Simulation summary

Within r²SCAN, triclinic Mo2Ag2O7 is found to have a density of 5.90 g/cm³, an energy above competing phases of -1 meV/atom and a cohesive energy of 4.93 eV/atom.

Zn2HgCdTe4 (Cm) (-1% uniaxial strain along [100]) was studied in PET-OMat-S (machine-learned potential), where its lowest optical phonon at the zone centre (negative if imaginary) equals 24.47 cm⁻¹.

Au2Ni4Si7(100) surface (C2/m) (outermost layer Au, subsurface Si) was studied in r²SCAN, where its work function equals 4.87 eV.

BiYCa2O6 (R3) was studied in r²SCAN, where its elastic constant (C11) equals 231 GPa, its elastic constant (C12) equals 106 GPa, its elastic constant (C13) equals 85.7 GPa, its elastic constant (C33) equals 165 GPa, its elastic constant (C44) equals 68.8 GPa and its elastic constant (C14) equals -1.9 GPa.

Within GGA-PBEsol, PbPt5 (Cmmm) (on the lattice of Pt5Ga) (remark: without LO-TO splitting) is found to have a top optical phonon of 211 cm⁻¹.

Within r²SCAN, Ca7GeTe8F48 (Imm2) is found to have a net moment of 0.00 μB per atom.

Within r²SCAN+rVV10, Ba4NTe2 (I4/mmm) is found to have a plasma frequency of 2.37 eV, a rms Fermi velocity of 4.00 ×10⁵ m/s, a resistivity times mean free path of 36.9 ×10⁻¹⁶ Ω m², a lowest plasma frequency of 1.45 eV, a highest plasma frequency of 2.71 eV and a resistivity times mean free path along best axis of 28.5 ×10⁻¹⁶ Ω m².

Pb3Hg2S5 (I4/mmm) was studied in MACE-MPA-0 (machine-learned potential), where its lowest optical phonon at the zone centre (negative if imaginary) equals -82.36 cm⁻¹.

AlCuBr3Cl (P1) was studied in r²SCAN+rVV10, where its mean Bader charge (Cu) equals 0.57 e, its mean Bader charge (Al) equals 2.38 e, its mean Bader charge (Br) equals -0.72 e and its mean Bader charge (Cl) equals -0.79 e.

Within OFR2, CrB-type NbB (Cmcm) (+2.25% biaxial strain in the (001) plane) is found to have a density of states within about 0.2 eV of the Fermi level of 0.261 states/eV per atom, a mean Fermi velocity of 5.577 10⁵ m/s, an energy relative to the unstrained cell of 19.10 meV/atom and a mean in-plane stress, positive in tension of 11.74 GPa.

Within r²SCAN, PdNiFe2 (I4/mmm) is found to have a width of hyperbolic range of 0.00 eV and a mean interband ε2 from 800 to 2500 nm of 16.

Ag3SF (R3) was studied in r²SCAN, where its largest Pockels coefficient equals 4.64 pm/V, its largest n3r equals 76.9 pm/V and its largest n3r over the permittivity along the field equals 7.31 pm/V.

A dilute B solute on Si's site in CsCl-type RuSi (Pm-3m) was studied in r²SCAN, where its heat of solution at saturation equals 0.99 eV and its change of volume equals -1.6 Å³ per solute atom.

Within r²SCAN, PtNi4Co3(001) surface (Pmmm) is found to have a surface energy of 2.39 J/m².

Within r²SCAN, Al2Au3Zr (P6_3/mmc) is found to have a unscreened plasma energy of free electrons of 3.77 eV, a least unscreened plasma energy over polarisations of 3.02 eV, a lowest plasmon of 14.16 eV, a plasmonic quality −ε1/ε2 at 633 nm of 0.15, a sunlight absorbed by an opaque piece of 41 % and a daylight through a 10 nm film of 27 %.

Within r²SCAN, Cr5CsS8 (C2/m) is found to have a highest phonon frequency of 379 cm-1, a highest longitudinal phonon frequency at gamma of 375 cm-1, a mean phonon frequency of 237 cm-1, a Debye temperature of the mean phonon frequency of 455 K, a widest phonon gap of 0 cm-1 and a zero point energy of 44.1 meV/atom.

Within r²SCAN, a-Si0.86Ba0.14OxNy (N/(N+O) = 0.83) (remark: a learned potential made the glass) is found to have a static dielectric constant of 9.004.

KH4C2PO6 (P2_1) was studied in HSE06, where its calculated band gap equals 7.08 eV.

BiIn5(01-12) surface (R32) (outermost layer In, subsurface In and In) was studied in r²SCAN, where its work function equals 4.02 eV.

Within r²SCAN, BeZnPb2As4 (Ama2) is found to have an energy relative to the I-42m order of 14.84 meV/atom.

kesterite CdCu2GeSe4 (I-4) was studied in B1WC, where its volume equals 22.6 Å³ per atom.

Within r²SCAN with HSE06 band edges, an aluminum-on-silicon substitution in Ag2SiO3 (P2_12_12_1) (remark: further charges may be stable) is found to have a zero phonon line (electron capture at charge 0) of 1.22 eV, a relaxation energy (electron capture at charge 0) of 0.54 eV, a mean phonon energy (electron capture at charge 0) of 60 meV, a lower bound on the Huang Rhys factor (electron capture at charge 0) of 9.1, a classical barrier to nonradiative capture (electron capture at charge 0) of 0.21 eV and an emission peak if radiative (electron capture at charge 0) of 0.68 eV.

Within r²SCAN, Ga2Ir2Pr (P4/nmm) is found to have a volume of 18.7 Å³ per atom.

Within r²SCAN, GaCrIr2 (P4/mmm) is found to have a wavelength (dip in reflectance) of 540 nm and a reflectance (dip in reflectance) of 52 %.

Within DD-RSH-CAM, Y6WO12 (R-3) (+2.4% uniaxial strain along [0001], other dimensions held) is found to have a calculated band gap of 6.08 eV.

AuRb2Cl (Cmcm) (+2.4% uniaxial strain along [010]) was studied in optB86b-vdW, where its calculated smallest direct gap equals 0.511 eV.

Ga2MgGeN4 (I-42m) was studied in G0W0 with the Wannier-Mott model (from r²SCAN), where its energy of the lowest direct exciton by G0W0 and the Bethe-Salpeter equation equals 3.71 eV.

Al7Ir (Cmmm) was studied in PET-MAD-S 1.6 (machine-learned potential), where its lowest optical phonon at the zone centre (negative if imaginary) equals 91.34 cm⁻¹.

Bi2GeO5 (Cmc2_1) (+3% biaxial strain in the (001) plane, other dimensions held) was studied in HSE06, where its calculated band gap equals 3.82 eV. When Bi2GeO5 (orthorhombic, Cmc21) is measured, the optical gap is 3.35 eV (powder, nanostructure, from absorption edge near 370 nm, nanosheet microflowers, UV-vis diffuse reflectance).

In5Ru2Y4 (P2/m) was studied in r²SCAN, where its field gradient Vzz (Ru) equals 7.04 ×10²¹ V/m², its field gradient's asymmetry (Ru) equals 0.83, its quadrupole coupling size (Ru) equals 78.3 MHz and its highest NQR line (Ru) equals 21.3 MHz.

A random solid solution of Cr0.5Ti0.5N (Fm-3m) was studied in r²SCAN, where its mean nearest neighbour distances (Cr–N) equals 2.09 Å and its mean nearest neighbour distances (Ti–N) equals 2.11 Å.

hexagonal CdS was studied in PET-MAD-S 1.6 (machine-learned potential), where its lowest optical phonon at the zone centre (negative if imaginary) equals 40.39 cm⁻¹.